Computed values

Q: What does r²SCAN give for Ti6ReMoNi4 (I4/mmm) (remark: doubtful: the cell and its end members may not have kept one structure)?
A: The energy of mixing ΔE_mix (reference states: Ti3MoNi2 and Ti3ReNi2, both in space group P4/mmm) is -4.194 meV per atom.